First-principles data

Ag3Sc(AsO4)2 (C2/m, no. 12), conduction electrons | HSE06+SOC | maximum PF/τ at 300 K 2.6 ×10¹⁰ W/(m K² s) | maximum PF/τ at 600 K 7.2 ×10¹⁰ W/(m K² s) | maximum PF/τ at 900 K 13 ×10¹⁰ W/(m K² s)
V4Co4SiGe3 (P-43m, no. 215), external pressure of 4 GPa | HSE06 | minimum optical phonon frequency ω_min at the Γ point (imaginary modes negative) 155.2 cm^-1
rhombohedral S (R-3, no. 148), under biaxial strain of +1.5% in the (0001) plane | PET-OMAD-S+D3(BJ) (machine-learned potential) (remark: doubtful: it relaxed to a cell whose proportions differ from the given one's by over 8%) | elastic strain energy 1.418 meV/atom | average in-plane stress (σ_xx + σ_yy)/2 (tensile > 0) 0.751 GPa
ZrMo2(110) [Fd-3m]/VTc(110) [Pm-3m] | r2SCAN+rVV10 | ideal work of separation (W_sep) 5.00 J/m² | d_min (film–substrate) 2.60 Å | contact potential difference Φ(ZrMo2) − Φ(VTc) -0.67 eV
Sn3AsSe2 (I4/mmm, no. 139) | r2SCAN+rVV10 | elastic modulus c11 107 GPa | elastic modulus c12 65.9 GPa | elastic modulus c13 14.8 GPa | elastic modulus c33 119 GPa | elastic modulus c44 14.6 GPa | elastic modulus c66 59.1 GPa
RbTaCl6 (C2/c, no. 15) | r2SCAN+rVV10 | cohesive energy with SOC 3.94 eV/atom
Be5C2N6 (C222) | HSE06 | magnetization M 0.00 μB/atom
Mg2Ir5AlB2 (P4/mbm, no. 127), Mg_{Ir} (q = 0) (4-fold site), 40-atom supercell | r2SCAN | avg. 1NN radial relaxation around the defect (+ outward, − inward) 0.138 Å | maximum atomic displacement in the host lattice 0.146 Å